- monoclinic NiGe(OH)$_{6}$ in P2$_{1}$, no. 4: r2SCAN+U unit cell volume 201.3 Å³, number of atoms in the cell 28
- orthorhombic BiGa$_{2}$AlN$_{4}$ in Fmm2, no. 42: DFT-r2SCAN unit cell volume 419.0 Å³, number of atoms in the cell 32
- rhombohedral SnZn$_{3}$Se$_{3}$Te in R3m, no. 160: DFT-r2SCAN unit cell volume (hexagonal axes, 24 atoms) 658.0 Å³
- CaIn2SnO6 in R3: DFT-r2SCAN unit cell volume (hexagonal axes, Z = 3) 390.5 Å³, volume per atom 13.02 Å³